Computed values

r2SCAN+U run on CuPd3O4 [P2/m] finished: calculated band gap E_g = 0.0 eV
GGA-PBEsol run on CoPd2PtTe6 [R-3], 1.5 GPa finished: volume per atom = 22 A^3/atom
r2SCAN+rVV10 run on Sr4Te2SeS [P2/m] finished: E_hull = 32 meV per atom, atomization energy per atom = 4.53 eV atom⁻¹, volumetric mass density = 4.55 g/cm³, ΔE_f with SOC = -2.202 eV atom⁻¹
r2SCAN with spin–orbit coupling run on HfTiO4 [P-1] finished: spin-orbit-induced spin splitting in the valence band = 0.00 meV, VB spin-splitting coefficient α = 0.00 eV Å, conduction-electron spin splitting = 0.00 meV, conduction-band spin-splitting coefficient α = 0.00 eV Å
r²SCAN run on KBC4N4 [I4_1/a] finished: 2p-projected electron count per N site in the occupied bands = 3.5, barycentre of the filled part of the N 2p band referenced to the valence band edge E_v = -0.89 eV
r2SCAN+rVV10 run on SbS2 [P2_1] finished: stiffness coefficient c44 = 14.2 GPa, stiffness coefficient c55 = 23.3 GPa, stiffness coefficient c66 = 15.2 GPa, stiffness coefficient c15 = -4.7 GPa, stiffness coefficient c25 = -1.1 GPa, stiffness coefficient c35 = 8.9 GPa
r²SCAN run on ScW4Mo5 [P4/mmm] finished: Fermi-level DOS projected onto Sc 3d orbitals (per eV per Sc atom) = 0.67, Fermi-level DOS projected onto W 5d orbitals (per eV per W atom) = 0.24, Fermi-level DOS projected onto Mo 4d orbitals (per eV per Mo atom) = 0.49
HSE06 with spin–orbit coupling run on BaGe2P2 [P42mc] finished: undoped conductivity σ divided by scattering time τ at 600 K = 2.5e-05 ×10¹⁸ per Ω m s, undoped conductivity σ divided by scattering time τ at 900 K = 0.0027 ×10¹⁸ per Ω m s
HSE run on AgBiZrS4 [Imma], (011) surface, ending in half a plane of Bi over Ag, from the bulk band edges finished: surface IP = 5.3 eV
HSE run on TaIr [Pmma] finished: D(E) averaged from about 0.4 eV below to about 0.4 eV above E_F = 0.608 states/eV per atom
HSE06+D3(BJ) run on C6H6N2O2Te [P-1] (remark: doubtful: it includes the strain energy of another functional's geometry) finished: formation energy per atom = -0.1 eV atom⁻¹
r²SCAN run on CsNa2Be6(BO3)5 [C2] finished: square root of the a-axis mean-square displacement of Be at 298 K = 0.092 Å, RMS atomic displacement (Be, b axis, 298 K) = 0.081 Å, √⟨u_c²⟩ of Be at 298 K = 0.081 Å, square root of the a-axis mean-square displacement of B at 298 K = 0.089 Å, RMS atomic displacement (B, b axis, 298 K) = 0.087 Å, √⟨u_c²⟩ of B at 298 K = 0.083 Å
HSE03 run on La3Ru2Ge3 [C2/m] finished: calculated band gap E_g = 0.0 eV
r2SCAN+rVV10 run on Sr3EuCl8 [I4/mmm] finished: G-modulus = 15.8 GPa, Young's modulus = 42.0 GPa, lateral contraction ratio ν = 0.33, volumetric mass density = 3.47 g/cm³, bulk modulus (K) = 40.2 GPa, universal anisotropy index A^U = 1.3
r²SCAN run on Na3AgGe [Cmcm] finished: 4d-projected electron count per Ag site in the occupied bands = 9.8, centre of gravity of the occupied Ag 4d states with respect to the Fermi energy = -5.01 eV, 4s-projected electron count per Ge site in the occupied bands = 1.6, centre of gravity of the occupied Ge 4s states with respect to the Fermi energy = -8.26 eV, 4p-projected electron count per Ge site in the occupied bands = 3.9, centre of gravity of the occupied Ge 4p states with respect to the Fermi energy = -1.71 eV
r2SCAN+rVV10 run on K3Pm3US8 [R-3m] finished: m_h* (ab plane) = 13 m₀